| compound | symmetry | functional | result |
|---|---|---|---|
| trigonal ordered Hf0.75Zr0.25Al2 | P3m1, No. 156 | r²SCAN | elastic constant (C11) 269 GPa; elastic constant (C12) 53.1 GPa; elastic constant (C13) 62.1 GPa; elastic constant (C33) 248 GPa; elastic constant (C44) 97.2 GPa; elastic constant (C14) 1.6 GPa |
| orthorhombic CsPdCl3 | Ibam, No. 72 | HSE | electronic permittivity 3.19; refractive index 1.79; birefringence 0.384; reflectance below the gap 0.080; electronic polarisability 15.0 Å³ per formula unit |